Q: What does r2SCAN+rVV10 shifted to the HSE06 gap give for CuInHfTe₃ (P2₁/m)?
A: The calculated absorption edge offset above Eg is 0.26 eV, the absorption threshold for vertical transitions at α = 10 μm⁻¹ is 0.93 eV, the 589 nm absorption coefficient due to k-conserving transitions is 27 per μm and the η_max of an ideal 0.5 μm thick solar cell (direct transitions only) is 9.5 %.

Task: estimate the r2SCAN+rVV10 shifted to the HSE06 gap result for Ba₂Np₃Se₈ (C2/m).
Answer: calculated absorption edge offset above Eg 0.07 eV, absorption threshold for vertical transitions at α = 10 μm⁻¹ 2.30 eV, 589 nm absorption coefficient due to k-conserving transitions 2.7 per μm and η_max of an ideal 0.5 μm thick solar cell (direct transitions only) 22.1 %

Task: estimate the r2SCAN shifted to the HSE06 gap result for T′-Sm₂CuO₄ (remark: 4f levels left out).
Answer: calculated absorption edge offset above Eg 0.79 eV, absorption threshold for vertical transitions at α = 10 μm⁻¹ 3.26 eV, 589 nm absorption coefficient due to k-conserving transitions 0.00 per μm and η_max of an ideal 0.5 μm thick solar cell (direct transitions only) 2.1 %

Q: What does r2SCAN+rVV10 shifted to the HSE06 gap give for Cs₃OAt (P6₃/mmc)?
A: The calculated absorption edge offset above Eg is 0.20 eV, the absorption threshold for vertical transitions at α = 10 μm⁻¹ is 3.90 eV, the 589 nm absorption coefficient due to k-conserving transitions is 0.00 per μm and the η_max of an ideal 0.5 μm thick solar cell (direct transitions only) is 7.8 %.

Q: What does r2SCAN+rVV10 shifted to the HSE06 gap give for Tl2CuSnS4 (I-4)?
A: The calculated absorption edge offset above Eg is 0.12 eV, the absorption threshold for vertical transitions at α = 10 μm⁻¹ is 1.27 eV, the 589 nm absorption coefficient due to k-conserving transitions is 15 per μm and the η_max of an ideal 0.5 μm thick solar cell (direct transitions only) is 29.0 %.

Q: What does r2SCAN+rVV10 shifted to the HSE06 gap give for Ba₂PAt (R-3m)?
A: The calculated absorption edge offset above Eg is 0.02 eV, the absorption threshold for vertical transitions at α = 10 μm⁻¹ is 2.59 eV, the 589 nm absorption coefficient due to k-conserving transitions is 3.9 per μm and the η_max of an ideal 0.5 μm thick solar cell (direct transitions only) is 22.7 %.

Task: estimate the r2SCAN+rVV10 shifted to the HSE06 gap result for Ga₄GeSb₂Te (I-42m).
Answer: calculated absorption edge offset above Eg 0.10 eV, absorption threshold for vertical transitions at α = 10 μm⁻¹ 2.03 eV, 589 nm absorption coefficient due to k-conserving transitions 14 per μm and η_max of an ideal 0.5 μm thick solar cell (direct transitions only) 27.0 %

Q: What does r2SCAN+rVV10 shifted to the HSE06 gap give for BaAu₂S₂ (I4₁/amd)?
A: The calculated absorption edge offset above Eg is 0.08 eV, the absorption threshold for vertical transitions at α = 10 μm⁻¹ is 3.37 eV, the 589 nm absorption coefficient due to k-conserving transitions is 0.00 per μm and the η_max of an ideal 0.5 μm thick solar cell (direct transitions only) is 10.9 %.

Task: estimate the r2SCAN+U shifted to the HSE06 gap result for BaCoO₃ (Cmcm).
Answer: calculated absorption edge offset above Eg 0.45 eV, absorption threshold for vertical transitions at α = 10 μm⁻¹ 3.07 eV, 589 nm absorption coefficient due to k-conserving transitions 0.00 per μm and η_max of an ideal 0.5 μm thick solar cell (direct transitions only) 7.8 %

Task: estimate the r2SCAN+U shifted to the HSE06 gap result for HfWO₄ (Cmmm).
Answer: calculated absorption edge offset above Eg 0.48 eV, absorption threshold for vertical transitions at α = 10 μm⁻¹ 3.87 eV, 589 nm absorption coefficient due to k-conserving transitions 0.11 per μm and η_max of an ideal 0.5 μm thick solar cell (direct transitions only) 15.3 %

Q: What does r2SCAN+rVV10 shifted to the HSE06 gap give for Tl3PrSm2Se6 (C2/m) (remark: 4f levels left out)?
A: The calculated absorption edge offset above Eg is 0.97 eV, the absorption threshold for vertical transitions at α = 10 μm⁻¹ is 3.39 eV, the 589 nm absorption coefficient due to k-conserving transitions is 0.00 per μm and the η_max of an ideal 0.5 μm thick solar cell (direct transitions only) is 5.8 %.

Task: estimate the r2SCAN shifted to the HSE06 gap result for In2SnTeO8 (Cmmm).
Answer: calculated absorption edge offset above Eg 0.72 eV, absorption threshold for vertical transitions at α = 10 μm⁻¹ 4.25 eV, 589 nm absorption coefficient due to k-conserving transitions 0.00 per μm and η_max of an ideal 0.5 μm thick solar cell (direct transitions only) 2.5 %

Task: estimate the r2SCAN shifted to the HSE06 gap result for Li₂USnSe₄ (P2/m).
Answer: calculated absorption edge offset above Eg 0.43 eV, absorption threshold for vertical transitions at α = 10 μm⁻¹ 2.16 eV, 589 nm absorption coefficient due to k-conserving transitions 9.0 per μm and η_max of an ideal 0.5 μm thick solar cell (direct transitions only) 21.0 %

Task: estimate the r2SCAN+rVV10 shifted to the HSE06 gap result for Sr₂MgP₂ (Cmc2₁).
Answer: calculated absorption edge offset above Eg 0.29 eV, absorption threshold for vertical transitions at α = 10 μm⁻¹ 2.91 eV, 589 nm absorption coefficient due to k-conserving transitions 0.00 per μm and η_max of an ideal 0.5 μm thick solar cell (direct transitions only) 14.0 %

Q: What does r2SCAN+rVV10 shifted to the HSE06 gap give for Gd₂SiAt₂ (P-3m1)?
A: The calculated absorption edge offset above Eg is 0.33 eV, the absorption threshold for vertical transitions at α = 10 μm⁻¹ is 0.79 eV, the 589 nm absorption coefficient due to k-conserving transitions is 24 per μm and the η_max of an ideal 0.5 μm thick solar cell (direct transitions only) is 8.3 %.

Q: What does r2SCAN shifted to the HSE06 gap give for LaPdCrO6 (P-31c)?
A: The calculated absorption edge offset above Eg is 0.23 eV, the absorption threshold for vertical transitions at α = 10 μm⁻¹ is 2.26 eV, the 589 nm absorption coefficient due to k-conserving transitions is 3.6 per μm and the η_max of an ideal 0.5 μm thick solar cell (direct transitions only) is 19.1 %.